Computed values

According to r2SCAN+rVV10, tin iridium oxide (SnIr₂O₇) in #131 has a largest atomic moment of 0.53 μB, a magnetisation of 0.00 T, a size of the spin polarisation at Fermi level of 0.00 % and a lead of parallel spins over the best other order of -15 meV per magnetic atom. At the DFT (r2SCAN) level, Rh2AgSn in Fm-3m shows a shear modulus of 60.9 GPa, a Young's modulus of 164 GPa, a Poisson ratio of 0.35, a density of 11.3 g/cm³, a hydrostatic bulk modulus of 182 GPa and a universal anisotropy index of 1.3. At the DFT (r2SCAN) level, CeHf3O8 in P-1 shows an electronic permittivity of 5.10, an ionic permittivity of 19.6, a refractive index of 2.26, a birefringence of 0.071, a reflectance below the gap of 0.149 and an electronic polarisability of 20.2 Å³ per formula unit. According to r2SCAN+rVV10, Al₂Se₂S in #44 (remark: without LO-TO splitting) has a top optical phonon of 492 cm⁻¹. At the hybrid DFT (HSE06) level, a F_{O}-V_{O} pair in cassiterite (tin dioxide) shows a metastable transition level above valence band (+3/+2) of 2.12 eV, a metastable transition level below conduction band (+3/+2) of 0.72 eV, a metastable transition level above valence band (+2/+1) of 1.84 eV and a metastable transition level below conduction band (+2/+1) of 1.00 eV. According to r2SCAN+rVV10 with HSE06 band edges, F_{S} in Al₂Cu₂Te₃S in #5 has a zero phonon line (electron capture at charge 0) of 1.03 eV and a relaxation energy (electron capture at charge 0) of 0.91 eV. At the rVV10 level, carbon ditelluride in #136 (remark: doubtful: two programs disagree under rVV10) shows a hole mass (harmonic mean over directions) of 0.887 m_e. At the r2SCAN+rVV10 with HSE06 band edges level, rhombohedral RbErS₂(0001) with a fcc Cu(111) overlayer (remark: this method failed a lab check: a barrier's change between two metals on one substrate; 4f levels left out) shows an electron barrier of 2.88 eV and a hole barrier of 0.29 eV. According to DFT (r2SCAN), cadmium tin bismuth arsenide (Cd₂Sn₂BiAs₃) in #5 has a lowest optical phonon at the zone centre (negative if imaginary) of 35.33 cm⁻¹. At the DFT (r2SCAN) level, zirconium vanadium tin silicide (Zr₂V₂SnSi) in #99 shows a states at Fermi level with spin-orbit coupling of 0.45 per eV per atom. According to hybrid DFT (HSE06), SrLa4Al4TiO15 in Cmmm has an electronic permittivity of 4.33, a refractive index of 2.08, a birefringence of 0.022, a reflectance below the gap of 0.123 and an electronic polarisability of 34.8 Å³ per formula unit. At the PET-OMat-S (machine-learned potential) level, the Co-Ni-Ag compound CoNi₄Ag₃ in #65 shows an energy of formation of 0.3 eV per atom. At the r2SCAN+rVV10 level, InCa₂SbP in #11 shows a mean Bader basin volume (Ca) of 14.9 Å³, a mean Bader basin volume (In) of 24.5 Å³, a mean Bader basin volume (Sb) of 39.2 Å³ and a mean Bader basin volume (P) of 37.9 Å³. At the DFT (r2SCAN) level, the Sc-Ga-Al compound Sc₄GaAl₃ in #166 shows a states at the Fermi level of 0.35 per eV per atom. According to LAK, gallium aluminum nitride (GaAl₅N₆) in #157 has a calculated band gap of 4.9 eV. According to r2SCAN+U, SrV3O8 in C2/m has an elastic constant (C46) of -8.2 GPa. At the PET-OMat-S (machine-learned potential) level, Au substituting for Mn in L12 MnNi3 in Pm-3m (1 in 8) shows a substitution energy of 1.0 eV. At the DFT (r2SCAN) level, LiRh(CO3)2 in R-3 shows an energy above hull of 0.0 meV/atom, a cohesive energy of 5.42 eV/atom and a density of 4.19 g/cm³. According to DFT (r2SCAN), a random solid solution of Hf₀.₉₅Sn₀.₀₅O₂ in #14 has an energy of formation of -3.7 eV per atom. According to r2SCAN+U, RaMnO3 in P63/mmc has an electron density of states mass of 1.8 m_e, an effective density of conduction states at 300 K of 5.9e+19 per cm³, a distance to the next conduction band of its spin of 0.09 eV, a hole mass of 4.5 m_e, a hole density of states mass of 6.3 m_e and an effective density of valence states at 300 K of 4e+20 per cm³. According to hybrid DFT (HSE06), barium strontium titanium oxide (Ba₂SrTi₃O₉) in #6 has a calculated smallest direct gap of 3.749 eV. According to r2SCAN+rVV10, ZrHg₃Se₂Br₆ in #164 has an energy above hull of 13 meV/atom, a cohesive energy of 2.79 eV/atom, a density of 5.81 g/cm³ and a formation energy with spin-orbit coupling of -0.913 eV/atom. In experiments on ZrHg3Se2Br6 (phase not stated), the density is 6.16 g/cm³ (calculated from lattice parameters, X-ray density). According to DFT (r2SCAN), calcium iron germanide (CaFe₂Ge₂) in #12 has a states at the Fermi level of 0.35 per eV per atom. According to r2SCAN+U, cesium neptunium vanadium chloride (CsNpVCl₆) in #149 has a net moment of 0.8 μB per atom.